rhombohedral BiMgCo3O8 [#166] | r²SCAN+U | mean phonon frequency: 425 cm-1 | Debye temperature of the mean phonon frequency: 816 K | widest phonon gap: 0 cm-1 | zero point energy: 79.1 meV/atom | isochoric specific heat at 298 K: 0.421 J/(g K)
tetragonal vanadium monotelluride (VTe) [#129] | r²SCAN+rVV10 | mean phonon frequency (V): 226 cm-1 | mean phonon frequency (Te): 114 cm-1
rhombohedral MgNi4O8 [#166] | r²SCAN+U | mean phonon frequency (Mg): 357 cm-1 | mean phonon frequency (Ni): 338 cm-1 | mean phonon frequency (O): 510 cm-1
monoclinic Ba5SrO6 [#12] | DFT (r2SCAN) | mean phonon frequency (Ba): 96 cm-1 | mean phonon frequency (Sr): 126 cm-1 | mean phonon frequency (O): 236 cm-1
trigonal SrMg2N2 [#164] | DFT (r2SCAN) | mean phonon frequency (Sr): 137 cm-1 | mean phonon frequency (Mg): 324 cm-1 | mean phonon frequency (N): 411 cm-1